First-principles data

AgZnB4C16N16 (C2/m) was studied in r2SCAN+rVV10 (remark: the magnetic order is undecided), where its magnetic moment equals 1.00 μB per formula unit.

Within DFT (LDA), HfVCl8 (P2, #3) (remark: another spin order may be lower) is found to have a magnetic moment of 1.0 μB per formula unit.

CsH4IF4 (I-42m, #121) was studied in DFT-PBE, where its magnetic moment equals 0.00 μB per formula unit.

Pt2CuIn (P4/mmm, #123) was studied in DFT (r2SCAN), where its magnetic moment equals 0.00 μB per formula unit.

BaNi7Sn12 (Im-3, #204) was studied in DFT (r2SCAN), where its magnetic moment equals 0.00 μB per formula unit.

Within DFT (r2SCAN), FeRu3PtNi3 (P-4m2) (remark: another spin order may be lower) is found to have a magnetic moment of 3.57 μB per formula unit.

BiGa2FeO6 (R3) was studied in DFT (r2SCAN) (remark: not the ground state), where its magnetic moment equals 5.0 μB per formula unit.

Within DFT (r2SCAN), HfRhGa (Pnma, #62) is found to have a magnetic moment of 0.00 μB per formula unit.

Mg4HgO5 (R-3m, #166) was studied in DFT (r2SCAN), where its magnetic moment equals 0.00 μB per formula unit.

Ba5Al12 (Immm, #71) was studied in DFT-PBE, where its magnetic moment equals 0.00 μB per formula unit.

Within hybrid DFT (HSE06), MnGeO4 (I41md) is found to have a magnetic moment of 0.00 μB per formula unit.

Within r2SCAN+rVV10, Ag2InTaTe4 (I-42m) is found to have a magnetic moment of 0.00 μB per formula unit.

Within r2SCAN+U, Nd2WO6 (C2/c, #15) (remark: 4f moments left out) is found to have a magnetic moment of 0.00 μB per formula unit.

Within DFT (r2SCAN), V2Fe4ZnGe (P4/mmm, #123) is found to have a magnetic moment of 0.00 μB per formula unit.

Within DFT-PBEsol, CoCrSi2 (P2_1, #4) is found to have a magnetic moment of 0.47 μB per formula unit.

Within DFT (r2SCAN), Cs2Cd3Pb (P6_3/mmc, #194) is found to have a magnetic moment of 0.00 μB per formula unit.

Within r2SCAN+rVV10, KCeIO6 (P312, #149) is found to have a magnetic moment of 0.00 μB per formula unit.

Pd5InTe (P4/mmm, #123) was studied in DFT (r2SCAN), where its magnetic moment equals 0.00 μB per formula unit.

Within DFT-PBEsol, Rh2Pt (C2/m) is found to have a magnetic moment of 0.00 μB per formula unit.

La3Hf4N3 (P1, #1) was studied in DFT (r2SCAN) (remark: the magnetic order is undecided), where its magnetic moment equals 0.00 μB per formula unit.

Within mBEEF, Ni4MnGe3 (Im-3m, #229) (remark: not the ground state) is found to have a magnetic moment of 4.46 μB per formula unit.

Re3Al2B (P4_132, #213) was studied in DFT (r2SCAN), where its magnetic moment equals 0.00 μB per formula unit.

Sr2RuMnO6 (I4/m) was studied in DFT-PBEsol (remark: not the ground state), where its magnetic moment equals 3.66 μB per formula unit.

AgCu2SbS4 (I-42m) was studied in hybrid DFT (HSE06), where its magnetic moment equals 0.00 μB per formula unit.